{"formula": "C8H9NO6", "sg": "Pc", "xc": "r²SCAN+rVV10", "calculated band gap [eV]": 3.95}